Q: What does r2SCAN+rVV10 give for La2AgInSe5 (Pnma)?
A: The energy above the convex hull is 0.0 meV per atom, the crystal binding energy relative to isolated atoms is 4.63 eV per atom and the D_calc is 6.55 g/cm³.

Task: estimate the HSE06 result for La4O4Se2S (Amm2).
Answer: calculated min. direct gap 2.53 eV

Q: What does r2SCAN+rVV10 give for AgAl2AuTe4 (#82)?
A: The max. phonon frequency is 331 cm-1, the frequency of the uppermost LO branch as q → 0 is 329 cm-1, the ⟨ωph⟩ is 142 cm-1, the TD derived from the average phonon frequency is 273 K, the maximum phonon gap width Δω_max is 136 cm-1 and the phonon zero-point energy EZP is 26.5 meV per atom.

Q: What does r2SCAN give for γ-TiAl (P4/mmm) (+3% shear strain between [110] and [001])?
A: The D(E) averaged from about 0.2 eV below to about 0.2 eV above EF is 0.794 states/eV per atom, the average Fermi velocity is 4.081 10⁵ m/s, the strain energy per atom is 5.638 meV per atom and the τ is 3.744 GPa.

Q: What does r2SCAN+rVV10 give for the (110) surface of Ag2InGaTe4 (I-4) (ending in AgGaTe2 over Te, from the bulk band edges)?
A: The conduction band minimum below the vacuum level is 4.51 eV.

Task: estimate the r2SCAN+rVV10 result for Ag2Br6CaSn (#148).
Answer: splitting of the top two valence bands 0.32 eV

Task: estimate the HSE06 result for Fe3OF5 (Pm).
Answer: calculated min. direct gap 1.04 eV

Task: estimate the r2SCAN result for GaZnZr6 (#200).
Answer: avg. Bader charge (Zr) 0.52 e, avg. Bader charge (Zn) -1.48 e and avg. Bader charge (Ga) -1.63 e